DFT results

[r²SCAN] hexagonal intermetallic Lu2Fe3Co (space group P63/mmc): net moment = 7.13 μB/formula unit